First-principles data

r²SCAN predicts that Sr2Ir2SnSi [P4mm] has a cell volume V of 143.9 Å³, a number of atoms in the cell of 6 and a volume per atom of 23.98 Å³.